r²SCAN+rVV10 shifted to the HSE06 gap run on C₁₄H₁₂ClNO₂ (P-1, #2) finished: refractive index at long wavelengths = 1.84, electronic permittivity = 3.40, refractive index at 589 nm = 1.91, birefringence at long wavelengths = 0.487, birefringence at 589 nm = 0.578, Abbe number = 16
r²SCAN+rVV10 shifted to the HSE06 gap run on Nb2Te9 (P-1) finished: refractive index at long wavelengths = 3.71, electronic permittivity = 13.7, refractive index at 589 nm = 3.63, birefringence at long wavelengths = 0.942, birefringence at 589 nm = 0.141, onset of direct absorption at 1 per μm = 1.04 eV